Calculated properties

crystal & symmetry & functional & result \\
\hline
O$_{9}$Sr$_{3}$Ti$_{2}$Zr & P4/mmm & PBE+U & cell volume V (15 atoms) 197.5 Å³; volume per atom 13.16 Å³ \\
BiCl$_{6}$CoRb & P312 & PBEsol & unit cell volume (9 atoms) 276.2 Å³; volume per atom 30.69 Å³ \\
Co2Ni4Pt3 & C2/m & PET-OMat-S (machine-learned potential) & unit cell volume (18 atoms) 229.3 Å³; volume per atom 12.74 Å³ \\
CInNSi & P3m1 & WC & conventional cell volume (Z = 1) 50.17 Å³ \\
Lu$_{3}$Se$_{4}$Zr & Pm$\bar{3}$m & r2SCAN & volume of the unit cell 173.5 Å³; number of formula units Z 1; volume per atom 21.68 Å³ \\
Mg2PbZnTe4 & R3m & MACE-MPA-0 (machine-learned potential) & volume of the conventional unit cell (hexagonal axes, Z = 3) 872.2 Å³ \\
gallium(III) phosphide & R$\bar{3}$m & SevenNet-l3i5 (machine-learned potential) & volume of the unit cell (hexagonal axes, Z = 6) 251.5 Å³ \\
yttrium orthoaluminate & R$\bar{3}$c & PBEsol & cell volume V (hexagonal axes, Z = 6) 301.4 Å³ \\
BaCa$_{3}$H$_{4}$Mg$_{4}$P$_{4}$ & I4mm & PET-OMAD-S (machine-learned potential) & unit cell volume 574.6 Å³; number of formula units Z 2 \\
HgNV$_{6}$Zn & I4/mmm & PBEsol & volume of the unit cell 456.3 Å³; number of atoms in the cell 36; volume per atom 12.67 Å³ \\
diamond-cubic germanium & - & r2SCAN & unit cell volume 182.8 Å³; number of atoms in the cell 8; volume per atom 22.85 Å³ \\
AgO$_{4}$ScSn & I$\bar{4}$ & vdW-DF3-opt1 & unit cell volume (14 atoms) 244.5 Å³ \\